According to PBEsol, Fe5Ta4Sc in P4/mmm, tetragonal has a unit cell volume of 139.7 Å³, a number of formula units Z of 1 and a volume per atom of 13.97 Å³.
At the PET-OMat-S (machine-learned potential) level, TiWCN in R3m, rhombohedral shows a unit cell volume (hexagonal axes, 12 atoms) of 122.3 Å³ and a volume per atom of 10.19 Å³.
At the r²SCANh level, La2SbH3 in P-3m1 shows a unit cell volume of 111.2 Å³, a number of atoms in the cell of 6 and a volume per atom of 18.54 Å³.
At the PBEsol level, Ga3AlN4 in P-43m shows a unit cell volume of 89.09 Å³ and a number of atoms in the cell of 8.